Crystal	Symmetry	Case	Theory	Film's refractive index n at 193 nm	Film's extinction coefficient k at 193 nm
CdZn₂TeIBr₃	Imm2	gap: G0W0, wavelength: 193, period: 100, width: 30, height: 150	r2SCAN with the gap of G₀W₀@r2SCAN, with independent particles	2.51	1.01
SmFeAl₄	P2₁/m	gap: HSE06, wavelength: 193, period: 100, width: 30, height: 150	r2SCAN, with independent particles	1.06	2.38
AgCu₂TaSe₄	P4̄2m	gap: HSE06, wavelength: 193, period: 100, width: 30, height: 150	r2SCAN with the gap of HSE06, with independent particles	2.27	1.10